Simulation summary

hexagonal Au₃Ga₂Sr (P6/mmm, #191)
functional: PET-OMat-S (machine-learned potential)
conventional cell volume (Z = 1): 127.1 Å³

SnSi3O8 (C2)
functional: SevenNet-0+D3(BJ) (machine-learned potential)
conventional cell volume: 351.3 Å³
number of formula units Z: 2

PdTe2 (P63mc)
functional: DFT (r2SCAN)
conventional cell volume: 158.5 Å³
number of formula units Z: 2

trigonal Au₆La₂Tl (P3̄m1, #164)
functional: DFT (LDA)
conventional cell volume (9 atoms): 195.8 Å³

perovskite CrO₃Yb
functional: r2SCAN+U
conventional cell volume: 214.0 Å³
number of atoms in the cell: 20

rutile CrO₂ (P4₂/mnm, #136)
functional: DFT (PBEsol)
remark: not the ground state
conventional cell volume (6 atoms): 55.73 Å³
volume per atom: 9.289 Å³

orthorhombic Ag₂Se₃Si (Cmc2₁, #36)
functional: SevenNet-0 (machine-learned potential)
conventional cell volume (24 atoms): 609.8 Å³
volume per atom: 25.41 Å³

CuC2N3 (Cmcm)
functional: optB86b-vdW
conventional cell volume (24 atoms): 320.9 Å³
volume per atom: 13.37 Å³

AlVBO4 (Pnma)
functional: r2SCAN+U
conventional cell volume (28 atoms): 253.4 Å³

tetragonal As₇Ba₂Ni₅ (P4̄m2, #115)
functional: DFT (r2SCAN)
conventional cell volume: 284.5 Å³
number of atoms in the cell: 14
volume per atom: 20.32 Å³

orthorhombic CSi₅Sn₂ (Cmm2, #35)
functional: DFT (PBE)
conventional cell volume (16 atoms): 332.3 Å³
volume per atom: 20.77 Å³

rhombohedral Al₂Ga₅P₃Sb₄ (R3m, #160)
functional: HSE12s+SOC
conventional cell volume (hexagonal axes): 1055 Å³
number of formula units Z: 3